We ran DFT-PBE on YbZr3Ag2 (#123) and found that its net spin moment is 0.00 μB/atom.

When AgInP2Se6 (#163) is calculated with DFT (r2SCAN), the net spin moment is 0.00 μB/atom.

We ran DFT (r2SCAN) on Li2BaSnSe4 (#121) and found that its net spin moment is 0.00 μB/atom.

When Ca3SiO (#221) is calculated with DFT-PBE, the net spin moment is 0.00 μB/atom.